V4Ru5Pd [#123] by r²SCAN → volume-specific absorption cross-section σ_abs/V of a small sphere in H₂O (400–700 nm) 6.8 μm²/μm³, volume-specific absorption cross-section σ_abs/V of a small sphere in H₂O (700–1350 nm) 2.8 μm²/μm³
MnFeB [#63] by r²SCAN → volume-specific absorption cross-section σ_abs/V of a small sphere in H₂O (400–700 nm) 15 μm²/μm³, volume-specific absorption cross-section σ_abs/V of a small sphere in H₂O (700–1350 nm) 4.4 μm²/μm³
Ba8IrPt3 [R-3m] by r²SCAN+rVV10 → volume-specific absorption cross-section σ_abs/V of a small sphere in H₂O (400–700 nm) 24 μm²/μm³, volume-specific absorption cross-section σ_abs/V of a small sphere in H₂O (700–1350 nm) 13 μm²/μm³
Sr3Mg2Sb4 [#12] by r²SCAN+rVV10 → volume-specific absorption cross-section σ_abs/V of a small sphere in H₂O (400–700 nm) 5.1 μm²/μm³, volume-specific absorption cross-section σ_abs/V of a small sphere in H₂O (700–1350 nm) 1.0 μm²/μm³
Rh4PdPt5 [P4/mmm] by r²SCAN → volume-specific absorption cross-section σ_abs/V of a small sphere in H₂O (400–700 nm) 8.9 μm²/μm³, volume-specific absorption cross-section σ_abs/V of a small sphere in H₂O (700–1350 nm) 1.7 μm²/μm³
Pt2Mo-type MoNi2 [#71] by r²SCAN → volume-specific absorption cross-section σ_abs/V of a small sphere in H₂O (400–700 nm) 7.8 μm²/μm³, volume-specific absorption cross-section σ_abs/V of a small sphere in H₂O (700–1350 nm) 3.2 μm²/μm³
Ag4AsSe5 [#79] by r²SCAN → volume-specific absorption cross-section σ_abs/V of a small sphere in H₂O (400–700 nm) 17 μm²/μm³, volume-specific absorption cross-section σ_abs/V of a small sphere in H₂O (700–1350 nm) 13 μm²/μm³
Sn3Te2Se [#71] by r²SCAN+rVV10 → volume-specific absorption cross-section σ_abs/V of a small sphere in H₂O (400–700 nm) 8.5 μm²/μm³, volume-specific absorption cross-section σ_abs/V of a small sphere in H₂O (700–1350 nm) 1.9 μm²/μm³
ordered Zr0.5Ti2.5Zn2 [#123] by r²SCAN → volume-specific absorption cross-section σ_abs/V of a small sphere in H₂O (400–700 nm) 17 μm²/μm³, volume-specific absorption cross-section σ_abs/V of a small sphere in H₂O (700–1350 nm) 4.5 μm²/μm³
IrPtZn6 [#25] by r²SCAN → volume-specific absorption cross-section σ_abs/V of a small sphere in H₂O (400–700 nm) 18 μm²/μm³, volume-specific absorption cross-section σ_abs/V of a small sphere in H₂O (700–1350 nm) 4.3 μm²/μm³
Ni4PdN [C2/c] by r²SCAN → volume-specific absorption cross-section σ_abs/V of a small sphere in H₂O (400–700 nm) 17 μm²/μm³, volume-specific absorption cross-section σ_abs/V of a small sphere in H₂O (700–1350 nm) 4.5 μm²/μm³
Ca2Ag3ZnGa4 [P-4m2] by r²SCAN → volume-specific absorption cross-section σ_abs/V of a small sphere in H₂O (400–700 nm) 29 μm²/μm³, volume-specific absorption cross-section σ_abs/V of a small sphere in H₂O (700–1350 nm) 3.6 μm²/μm³
Tc2H [#164] by r²SCAN → volume-specific absorption cross-section σ_abs/V of a small sphere in H₂O (400–700 nm) 5.9 μm²/μm³, volume-specific absorption cross-section σ_abs/V of a small sphere in H₂O (700–1350 nm) 4.0 μm²/μm³
Sr2MgPd4Al3 [P-4m2] by r²SCAN → volume-specific absorption cross-section σ_abs/V of a small sphere in H₂O (400–700 nm) 38 μm²/μm³, volume-specific absorption cross-section σ_abs/V of a small sphere in H₂O (700–1350 nm) 3.7 μm²/μm³
Ca2Ni3PtP4 [#115] by r²SCAN → volume-specific absorption cross-section σ_abs/V of a small sphere in H₂O (400–700 nm) 24 μm²/μm³, volume-specific absorption cross-section σ_abs/V of a small sphere in H₂O (700–1350 nm) 6.0 μm²/μm³
ordered Sc2ZnGa0.5Al0.5 [#166] by r²SCAN → volume-specific absorption cross-section σ_abs/V of a small sphere in H₂O (400–700 nm) 15 μm²/μm³, volume-specific absorption cross-section σ_abs/V of a small sphere in H₂O (700–1350 nm) 3.1 μm²/μm³
Ti2CuSb3 [#115] by r²SCAN → volume-specific absorption cross-section σ_abs/V of a small sphere in H₂O (400–700 nm) 9.8 μm²/μm³, volume-specific absorption cross-section σ_abs/V of a small sphere in H₂O (700–1350 nm) 5.7 μm²/μm³
Ta3Al5 [#65] by r²SCAN → volume-specific absorption cross-section σ_abs/V of a small sphere in H₂O (400–700 nm) 14 μm²/μm³, volume-specific absorption cross-section σ_abs/V of a small sphere in H₂O (700–1350 nm) 4.9 μm²/μm³
Ta4Ge2C [#55] by r²SCAN → volume-specific absorption cross-section σ_abs/V of a small sphere in H₂O (400–700 nm) 12 μm²/μm³, volume-specific absorption cross-section σ_abs/V of a small sphere in H₂O (700–1350 nm) 4.9 μm²/μm³
Ba2Ge2Bi [#127] by r²SCAN+rVV10 → volume-specific absorption cross-section σ_abs/V of a small sphere in H₂O (400–700 nm) 18 μm²/μm³, volume-specific absorption cross-section σ_abs/V of a small sphere in H₂O (700–1350 nm) 5.8 μm²/μm³
Hf2Pt9Ag [#123] by r²SCAN → volume-specific absorption cross-section σ_abs/V of a small sphere in H₂O (400–700 nm) 11 μm²/μm³, volume-specific absorption cross-section σ_abs/V of a small sphere in H₂O (700–1350 nm) 4.2 μm²/μm³
Sr3Cu2Zn4 [#12] by r²SCAN → volume-specific absorption cross-section σ_abs/V of a small sphere in H₂O (400–700 nm) 29 μm²/μm³, volume-specific absorption cross-section σ_abs/V of a small sphere in H₂O (700–1350 nm) 5.1 μm²/μm³
TiNb6Mo2 [C2/m] by r²SCAN → volume-specific absorption cross-section σ_abs/V of a small sphere in H₂O (400–700 nm) 12 μm²/μm³, volume-specific absorption cross-section σ_abs/V of a small sphere in H₂O (700–1350 nm) 3.9 μm²/μm³
Cu3Au4Al2 [#12] by r²SCAN → volume-specific absorption cross-section σ_abs/V of a small sphere in H₂O (400–700 nm) 22 μm²/μm³, volume-specific absorption cross-section σ_abs/V of a small sphere in H₂O (700–1350 nm) 2.2 μm²/μm³
Mg2Rh2Si [#127] by r²SCAN → volume-specific absorption cross-section σ_abs/V of a small sphere in H₂O (400–700 nm) 20 μm²/μm³, volume-specific absorption cross-section σ_abs/V of a small sphere in H₂O (700–1350 nm) 5.7 μm²/μm³
Mg3Rh2IrSn3 [#189] by r²SCAN → volume-specific absorption cross-section σ_abs/V of a small sphere in H₂O (400–700 nm) 16 μm²/μm³, volume-specific absorption cross-section σ_abs/V of a small sphere in H₂O (700–1350 nm) 6.2 μm²/μm³
Ca5AuGa4 [P4/mmm] by r²SCAN → volume-specific absorption cross-section σ_abs/V of a small sphere in H₂O (400–700 nm) 30 μm²/μm³, volume-specific absorption cross-section σ_abs/V of a small sphere in H₂O (700–1350 nm) 4.8 μm²/μm³
ScAgAu3 [#8] by r²SCAN → volume-specific absorption cross-section σ_abs/V of a small sphere in H₂O (400–700 nm) 16 μm²/μm³, volume-specific absorption cross-section σ_abs/V of a small sphere in H₂O (700–1350 nm) 3.6 μm²/μm³
Ti2PtN [Cmcm] by r²SCAN → volume-specific absorption cross-section σ_abs/V of a small sphere in H₂O (400–700 nm) 12 μm²/μm³, volume-specific absorption cross-section σ_abs/V of a small sphere in H₂O (700–1350 nm) 4.0 μm²/μm³
MgRu2Sb2 [#139] by r²SCAN → volume-specific absorption cross-section σ_abs/V of a small sphere in H₂O (400–700 nm) 15 μm²/μm³, volume-specific absorption cross-section σ_abs/V of a small sphere in H₂O (700–1350 nm) 6.2 μm²/μm³
ordered Ca3Mg0.5Zn0.5 [#139] by r²SCAN → volume-specific absorption cross-section σ_abs/V of a small sphere in H₂O (400–700 nm) 57 μm²/μm³, volume-specific absorption cross-section σ_abs/V of a small sphere in H₂O (700–1350 nm) 4.8 μm²/μm³
MoMnGaC [P63mc] by r²SCAN → volume-specific absorption cross-section σ_abs/V of a small sphere in H₂O (400–700 nm) 11 μm²/μm³, volume-specific absorption cross-section σ_abs/V of a small sphere in H₂O (700–1350 nm) 3.9 μm²/μm³